DFT results

Crystal & Space group & System & Theory & Remark & Result \\
\hline
Ba3Ge4Si2 & C2/m & - & r²SCAN & - & plasma frequency 2.53 eV; square root of the mean-square Fermi velocity 4.30 ×10⁵ m/s; electrical resistivity times electron MFP 34.8 ×10⁻¹⁶ Ω m²; plasma frequency along the direction where it is lowest 1.92 eV; maximum plasma energy ħω_p 3.40 eV; ρλ product along the best axis 20.6 ×10⁻¹⁶ Ω m² \\
Al$_7$Cu$_5$Ca & Imm2, no. 44 & - & r²SCAN & - & incompressibility 109 GPa \\
NiAs-type CuSn & - & -1% biaxial strain in the (0001) plane & PET-MAD-S 1.6 (machine-learned potential) & - & min. optical phonon freq. at Γ (imag. as negative) 103.6 cm⁻¹ \\
farringtonite-type cobaltous phosphate & - & neutral vacancy on the oxygen sublattice (V$_\text{O}$), site 4e at 0.28 0.64 0.45, O-rich & r²SCAN+U & - & change in total magnetization 0.0 μB \\
ordered CdSe$_{0.75}$S$_{0.25}$ & Pmn2$_1$, no. 31 & selenium-on-cadmium antisite (Se$_\text{Cd}$), site 2a at 0 0.83 0.48 & r²SCAN+rVV10 with HSE06 band edges & further charges may be stable & (2+/+) CTL above the VBM 0.20 eV; (2+/+) CTL below the CBM 1.52 eV; (+/0) CTL above the VBM 0.54 eV; (+/0) CTL below the CBM 1.19 eV; (0/2-) CTL above the VBM 1.59 eV; (0/2-) CTL below the CBM 0.13 eV \\
InPd$_5$Si & P4/mmm, no. 123 & - & r²SCAN & - & density of states at the Fermi energy 0.27 per eV per atom \\
CuSbAsO$_6$ & C2/c, no. 15 & - & r²SCAN+U & - & ΔE$_{hull}$ 58 meV/atom; density 6.07 g/cm3; formation energy per atom including spin-orbit coupling -1.309 eV per atom \\
InMg$_2$Si & P2$_1$/m, no. 11 & - & r²SCAN & - & indium 5s occupation number per atom 1.4; occupied In 5s band centre relative to E$_F$ -5.58 eV; indium 5p occupation number per atom 2.6; occupied In 5p band centre relative to E$_F$ -3.45 eV; silicon 3p occupation number per atom 3.8; occupied Si 3p band centre relative to E$_F$ -2.97 eV \\
delta-HgTi$_3$(100) surface & - & TiHg-terminated, with 2 Ti beneath and, on the other side, terminated by 2 Ti, with TiHg beneath & r²SCAN & - & mean specific surface energy 1.85 J m⁻²; tensile surface stress averaged over both faces and all in-plane directions 0.0 N/m \\
CsMg4PAs2 & P4/mmm & at 3 GPa & vdW-DF-cx & - & calculated direct band gap 1.117 eV \\
Cu$_2$Ag$_2$F$_7$ & C2/m, no. 12 & - & r²SCAN & - & calculated E$_g$ 0.0 eV \\
Sr$_4$Sb$_3$ & I-43d, no. 220 & - & r²SCAN+rVV10 & - & imaginary part of the dielectric constant due to interband transitions at 0.5 eV 33; imaginary part of the dielectric constant due to interband transitions at 0.75 eV 7.4; imaginary part of the dielectric constant due to interband transitions at 1 eV 7.1; imaginary part of the dielectric constant due to interband transitions at 1.25 eV 3.0; imaginary part of the dielectric constant due to interband transitions at 1.5 eV 0.99; imaginary part of the dielectric constant due to interband transitions at 2 eV 0.14 \\